Calculated properties

Compound & Symmetry & Functional & Result \\
\hline
TaVMoO8 & Cm & PET-OMat-S (machine-learned potential) & volume of the conventional unit cell (22 atoms) 302.6 Å³ \\
DyHfGa6 & No. 225 & DFT (r2SCAN) & volume of the conventional unit cell (32 atoms) 568.6 Å³ \\
Mg3HgO2F4 & No. 12 & hybrid DFT (HSE06) & volume of the conventional unit cell 293.4 Å³; number of formula units Z 2 \\
Zn4AlVO8 & No. 10 & DFT (PBE) & volume of the conventional unit cell (14 atoms) 147.3 Å³ \\